Calculated properties

formula & symmetry & system & method & remark & result \\
\hline
RuFe2Cr & I4/mmm, tetragonal & - & TASK & doubtful & density of states within about 0.2 eV of the Fermi level 0.993 states/eV per atom; mean Fermi velocity 3.194 10⁵ m/s; spin polarisation near the Fermi level -20.23 %; largest spin moment on one atom 3.245 μB \\
monoclinic hafnium oxide & - & Ta_Hf-Mg_Hf pair & HSE06 & the host may rearrange around Mg_Hf–Ta_Hf(+1) & transition level above valence band (+1/-1) 1.12 eV; transition level below conduction band (+1/-1) 4.57 eV \\